| formula | space group | case | method | remark | result |
|---|---|---|---|---|---|
| Ag5AuF4 | Cm | - | DFT-r2SCAN | signs depend on the cell's orientation | Pockels coefficient (r62) 0.80 pm/V; Pockels coefficient (r51) 0.44 pm/V; Pockels coefficient (r13) -0.24 pm/V; Pockels coefficient (r42) 0.21 pm/V |
| BaHgBr$_6$ | #10 | - | r2SCAN+rVV10 | - | energy above hull 74 meV/atom; cohesive energy 2.57 eV/atom; density 4.68 g/cm³; formation energy with spin-orbit coupling -1.084 eV/atom |
| MnHf(SO4)3 | R3c | - | r2SCAN+U | - | field gradient Vzz (Mn) -0.45 ×10²¹ V/m²; field gradient's asymmetry (Mn) 0.00; quadrupole coupling size (Mn) 3.56 MHz; highest NQR line (Mn) 1.07 MHz; field gradient Vzz (Hf) -1.64 ×10²¹ V/m²; field gradient's asymmetry (Hf) 0.00 |
| ZnAlSbTe | #160 | Si on the Al site, growth conditions most conducive to defect formation | r2SCAN+rVV10 with HSE06 band edges | - | formation energy with Fermi level at valence band top (charge +1) 0.03 eV; formation energy with Fermi level at valence band top (charge 0) 1.61 eV; formation energy with Fermi level at valence band top (charge -1) 3.18 eV; formation energy with Fermi level at valence band top (charge -2) 5.91 eV |
| LaYTe2 | R-3m | - | r2SCAN+rVV10 | - | volume 31.2 Å³/atom |
| Co$_7$Ir | #225 | - | DFT-r2SCAN | - | density 10.91 g/cm³; cohesive energy 5.01 eV/atom; states at Fermi level 0.68 per eV per atom |
| CaTi2Ir3 | P4/mmm | - | DFT-r2SCAN | - | wavelength (dip in reflectance) 470 nm; reflectance (dip in reflectance) 47 % |
| Ba$_4$In$_2$Te$_2$S$_5$ | #127 | - | DFT-HSE06 | - | calculated band gap 2.90 eV |
| Y$_5$Se$_5$S$_2$ | #12 | - | r2SCAN+rVV10 | - | volume 24.7 Å³/atom |
| Co$_4$RhPt$_3$ | #12 | - | r2SCAN + spin-orbit coupling | - | magnetic anisotropy constant 3.19 MJ/m³; magnetic anisotropy energy 0.52 meV per magnetic atom; magnetic anisotropy field 7.4 T; magnetic hardness parameter 1.86; bound on the energy product 231 kJ/m³; spin magnetisation 1.08 T |
| B2 CoGa | - | - | DFT-PBEsol | - | shear modulus 80 GPa; Young's modulus 213 GPa |
| chalcopyrite BeSiN$_2$ | - | - | DFT-r2SCAN | - | strongest Raman line 726 cm-1; strongest Raman line percent of area 61; strongest Raman line efficiency 69 ×10⁻⁹ per cm per sr; total Raman efficiency 110 ×10⁻⁹ per cm per sr; mean electronic permittivity 4.29 |